Calculated properties

r2SCAN gives GeSi2 [I4_1/amd] (+2% axial strain in the [100] direction) (remark: doubtful: two programs disagree under PBEsol) a c-axis component of the lattice thermal conductivity tensor at room temperature of 46.57 W/mK.